Q: What does r2SCAN+rVV10 shifted to the HSE06 gap give for monoclinic Sr5SnTe6 (space group C2/m)?
A: The calculated offset of the absorption onset above the band gap is 0.45 eV, the lowest photon energy with direct absorption coefficient α_dir ≥ 10 μm⁻¹ is 3.28 eV, the direct-transition absorption coefficient α(589 nm) is 0.00 per μm and the maximum theoretical PV efficiency for a 0.5-micrometer-thick absorber (direct absorption only) is 5.1 %.

Task: estimate the r2SCAN result for orthorhombic ZrPtGe (space group Pnma).
Answer: shear modulus G 88.5 GPa, elastic modulus (E) 229 GPa, Poisson coefficient 0.29, mass per unit volume 11.6 g/cm3, bulk modulus (K) 182 GPa and universal elastic anisotropy (A_U) 0.09

Q: What does r2SCAN give for tetragonal SrZnSn3 (space group I4mm)?
A: The second-order elastic constant C11 is 58.6 GPa, the second-order elastic constant C12 is 54.4 GPa, the second-order elastic constant C13 is 30.7 GPa, the second-order elastic constant C33 is 76.8 GPa, the second-order elastic constant C44 is 16.7 GPa and the second-order elastic constant C66 is 3.9 GPa.

Q: What does r2SCAN give for tetragonal Mg2Ir5SnSi2 (space group P4/mbm)?
A: The small-sphere absorption in water over the 400–700 nm range is 19 μm²/μm³ and the small-sphere absorption in water over the 700–1350 nm range is 5.2 μm²/μm³.

Q: What does r2SCAN give for orthorhombic ordered NiSn0.5Ge0.5 (space group Pbcm)?
A: The second-order elastic constant C44 is 94.4 GPa, the second-order elastic constant C55 is 81.1 GPa and the second-order elastic constant C66 is 49.7 GPa.

Q: What does r2SCAN+rVV10 give for a v_N^0 center in β-NaFeO2-type MgSnN2 (remark: unsure)?
A: The total magnetic moment difference (cell with one vacancy minus perfect cell) is 0.00 μ_B.

Q: What does r2SCAN+rVV10 give for CsGd2Ag3Se5 (space group Cmcm)?
A: The m_e* along b is 0.26 m0, the effective electron mass in the a direction is 0.31 m0 and the electron effective mass along c is 0.35 m0.

Task: estimate the HSE06 result for the H_i–N_i center in 4H-SiC (space group P63mc) (remark: N_i can rearrange into a lower defect).
Answer: pair binding energy (positive = bound) for E_F at the VBM 1.01 eV, pair binding energy (positive = bound) for E_F at midgap 3.05 eV, pair binding energy (positive = bound) for E_F at the CBM 0.78 eV and pair binding energy (positive = bound) for neutral pair from neutral constituents 3.81 eV

Task: estimate the r2SCAN result for monoclinic La3Cu2Si4 (space group C2/m).
Answer: interband imaginary permittivity ε″ at 0.5 eV 29, interband imaginary permittivity ε″ at 0.75 eV 21, interband imaginary permittivity ε″ at 1 eV 21, interband imaginary permittivity ε″ at 1.25 eV 19, interband imaginary permittivity ε″ at 1.5 eV 20 and interband imaginary permittivity ε″ at 2 eV 15

Task: estimate the r2SCAN result for tetragonal Zr4CoAl (space group I422).
Answer: bulk resistivity times mean free path along the axis where the product is largest 28.5 ×10⁻¹⁶ Ω m² and current spin polarization 40 %

Task: estimate the r2SCAN+U result for monoclinic BaW2O6 (space group C2/m) (600 K).
Answer: 3rd-order/2nd-order force ratio in percent for thermal displacements with classical statistics 22, four-phonon scattering as a percentage of all scattering of heat-carrying phonons 14 and off-diagonal contribution to lattice thermal conductivity in percent 19

Task: estimate the r2SCANh result for antiperovskite Na3SeH.
Answer: volume 18.1 Å3/atom

Task: estimate the HSE06+SOC result for HgZnTe2 (space group I-42d).
Answer: thermoelectric power of the undoped crystal at 600 K -468 μV/K and thermoelectric power of the undoped crystal at 900 K -303 μV/K

Q: What does r2SCAN give for Pb3Zr2TiO9 (space group Cm)?
A: The frequency of the strongest IR mode is 510 cm^-1, the intensity of the strongest IR band is 2768 km/mol, the total IR intensity is 21572 km/mol and the highest polar LO phonon frequency is 735 cm^-1.

Task: estimate the HSE06 result for monoclinic Mg3VO4 (space group P2/c) (-1.2% biaxial strain parallel to (100)).
Answer: a-axis length 5.215 Å, b 5.913 Å, cell parameter along the c axis 5.090 Å, mass per unit volume 4.204 g/cm3, average nearest-neighbor distance ⟨d_NN⟩ 2.076 Å and shortest center-to-vertex distance in the Mg coordination polyhedron 2.056 Å

Q: What does r2SCAN give for trigonal Ca6N3H2Br (space group P-3m1)?
A: The electric field gradient (EFG) V_zz at hydrogen nuclei is 0.014 ×10²¹ V/m², the EFG asymmetry (H) is 0.00, the magnitude of e²qQ/h at the H site is 0.0010 MHz, the highest-frequency H NQR line is 0.0007 MHz, the electric field gradient (EFG) V_zz at bromine nuclei is 12.1 ×10²¹ V/m² and the EFG asymmetry (Br) is 0.00.

Q: What does r2SCAN give for trigonal Cs3Pm(PO4)2 (space group P-3m1)?
A: The electron effective mass in the ab plane is 0.72 m0 and the electron effective mass along c is 0.68 m0.

Task: estimate the r2SCAN result for orthorhombic NbTe5 (space group Cmcm).
Answer: ΔH_f -0.27 eV per atom

Q: What does r2SCAN give for monoclinic BaP2O6 (space group P21/c) (600 K)?
A: The 3rd-order/2nd-order force ratio in percent for thermal displacements with classical statistics is 18.

Task: estimate the PBEsol result for Cs2Au2HfSe3S (space group P1).
Answer: m_e* 0.24 m0

Task: estimate the r2SCAN+rVV10 result for monoclinic K3NpTi2Se6 (space group C2/m).
Answer: volume 26.1 Å3/atom

Task: estimate the r2SCAN with HSE06 band edges result for Cl on O's site in BaAg2O2 (space group I41/amd) (remark: further charges may be stable).
Answer: ε(+1/−1) − E_v 2.37 eV and E_c − ε(+1/−1) 0.69 eV

Q: What does r2SCAN give for tetragonal BaMgIrSi (space group P4/nmm)?
A: The g(E_F) is 0.36 per eV per atom.

Q: What does r2SCAN give for hcp Pb (space group P63/mmc)?
A: The shear modulus G is 10.4 GPa, the elastic modulus (E) is 29.0 GPa, the Poisson coefficient is 0.39, the mass per unit volume is 11.1 g/cm3, the bulk modulus (K) is 44.3 GPa and the universal elastic anisotropy (A_U) is 0.50.
Experimentally, it has a bulk modulus of 46.63 GPa (hcp, high-pressure phase, extrapolated to zero pressure, diamond anvil XRD). Experimentally, Pb (Fm-3m) has a Young's modulus of 16 GPa (thin rod), a Poisson's ratio of 0.43 (298 K) and a density of 11400 kg/m³ (annealed). Experimentally, Pb (fcc, Fm-3m) has a shear modulus of 5.5 GPa.

Q: What does r2SCAN give for hexagonal K3YIr2O9 (space group P63/mmc)?
A: The ⟨μ_spin(Ir)⟩ including induced moments is 2.38 μ_B.

Q: What does HSE06 give for trigonal Cu2FeAlO4 (space group P-3m1)?
A: The max. abs. magnetic moment per Fe atom (within atomic spheres) is 4.01 μ_B and the max. abs. magnetic moment per O atom (within atomic spheres) is 0.28 μ_B.

Task: estimate the r2SCAN+rVV10 result for trigonal Rb2NaIrCl6 (space group P-3m1).
Answer: electron effective mass in the ab plane 0.96 m0 and electron effective mass along c 10 m0

Task: estimate the r2SCAN result for tetragonal SrPdGaGe2 (space group I-4m2).
Answer: electric field gradient (EFG) V_zz at strontium nuclei 0.35 ×10²¹ V/m², EFG asymmetry (Sr) 0.00, magnitude of e²qQ/h at the Sr site 2.55 MHz, highest-frequency Sr NQR line 0.425 MHz, electric field gradient (EFG) V_zz at palladium nuclei -3.36 ×10²¹ V/m² and EFG asymmetry (Pd) 0.00

Task: estimate the r2SCAN+rVV10 result for the (001) surface of Ba2As (space group I4/mmm) (ending in half a plane of Ba over As).
Answer: half the trace of the surface stress tensor (tensile positive) 1.8 N/m

Q: What does r2SCAN give for trigonal SrAgScF6 (space group P-31c)?
A: The shear modulus G is 17.1 GPa, the elastic modulus (E) is 46.7 GPa, the Poisson coefficient is 0.36, the mass per unit volume is 4.00 g/cm3, the bulk modulus (K) is 52.2 GPa and the universal elastic anisotropy (A_U) is 1.9.

Q: What does r2SCAN give for Ag2ZnAl3 (space group P4/mmm)?
A: The interband imaginary permittivity ε″ at 0.5 eV is 143, the interband imaginary permittivity ε″ at 0.75 eV is 73, the interband imaginary permittivity ε″ at 1 eV is 68, the interband imaginary permittivity ε″ at 1.25 eV is 34, the interband imaginary permittivity ε″ at 1.5 eV is 18 and the interband imaginary permittivity ε″ at 2 eV is 17.

Task: estimate the HSEsol result for trigonal VSn2S5Se (space group P3m1).
Answer: magnetization M 0.12 Bohr magnetons per atom